Calculated properties

Task: estimate the r2SCAN+U result for Y2MoO5 (yttrium molybdenum oxide) (Pnma).
Answer: Λ50 (r2SCAN+U phonon BTE, 300 K) 48.0 nm and four-phonon contribution to the total scattering rate of heat-carrying phonons at 300 K (BTE, r2SCAN+U) 3.2 %